[r2SCAN+U] Ba1 Cr2 Ni1 O8 (space group R-3, No. 148), at 300 K: third-order anharmonic force in classically sampled thermal configurations as a percent of the harmonic force = 14, four-phonon scattering as a percentage of all scattering of heat-carrying phonons = 9, percentage of κ_lat carried by phonon coherences = 9
[r2SCAN+rVV10] lithium(110) (Im-3m)/molybdenum(111) (Im-3m), lattice match 3: W_sep = 2.27 J/m^2, minimum interfacial distance = 2.71 Å, contact potential = -0.769 eV
[HSE06 with spin–orbit coupling] Cd1 Hg1 Se2 (space group Pmn21, No. 31): intrinsic electrical conductivity in the c direction divided by the relaxation time at room temperature = 1.9e-05 ×10¹⁸ per Ω m s, intrinsic electrical conductivity in the c direction divided by the relaxation time at 600 K = 0.014 ×10¹⁸ per Ω m s, intrinsic electrical conductivity in the c direction divided by the relaxation time at 900 K = 0.16 ×10¹⁸ per Ω m s
[r²SCAN] Ba4 O10 Sn3 (space group Cmce, No. 64): electron density-of-states effective mass = 0.40 mₑ, effective density of states for electrons at room temperature = 6.4e+18 cm^-3, splitting between the lowest and second-lowest conduction bands = 0.76 eV, hole effective mass = 4.7 mₑ, m*_DOS,h = 7.9 mₑ, effective density of states in the valence band at room temperature = 5.6e+20 cm^-3